Compound	Space group	Case	Method	CBM effective mass [m₀]
La4PtN2Te2	C2/m, #12	-	r²SCAN+rVV10	0.89
BiNS2Cl6	Immm, #71	-	HSE06+D3	0.57
KLiSi2O5	P21, #4	-	r²SCAN	0.51
francium cadmium hydride (Fr2CdH4)	I4/mmm, #139	-	r²SCAN	0.32
Na2Cu5Si4O14	P-1, #2	-	r²SCAN	14.00
Pb5SSe3Te	I4mm, #107	-	LAK	0.37
InTiPSe5	C2/m, #12	-	r²SCAN+rVV10	1.40
CaAl2Te2Se2	Pnc2, #30	-	r²SCAN	0.42
Mg3Zn3S2Se4	P3m1	at 4 GPa	HSE	0.19
Cs2GeH4	P21/m	-	r²SCAN+rVV10	0.91
barium titanium vanadium oxide (Ba2TiVO6)	I4/mmm, #139	-	r²SCAN+U	0.94
Li3Ca2OsO6	C2/m	-	r²SCAN	10.00
La2GeS5	P21/c, #14	-	r²SCAN+rVV10	1.80
Ag3Cd2Cl8	C2/m	-	r²SCAN+rVV10	8.80
aluminum monosulfide	Pnnm, #58	-	r²SCAN	1.40
scandium fluoride	P6/mmm, #191	-	r²SCAN	2.30
AgPbOBr	P4/nmm, #129	-	r²SCAN+rVV10	0.29
MgAl2Se4	R-3m	-	rev-vdW-DF2	0.17
C7H9CoNO7	P-1	-	r²SCAN+U+rVV10	11.00
AlB4N5	I-4	-1.5% uniaxial strain along [001]	GFN1-xTB (tight binding)	2.04
RbBaPaO4	I4mm	-	r²SCAN	36.00
PoCl	C2/m, #12	-	r²SCAN+rVV10	0.23
Rb2Zn3PdF12	R-3m	-	r²SCAN	7.20
AgMoSbO6	P-31c, #163	-	r²SCAN	0.78